First-principles data

Crystal, Theory, Volume of the unit cell (14 atoms) [Å³]
β-Si₃N₄, MACE-MPA-0+D3(BJ) (machine-learned potential), 145.7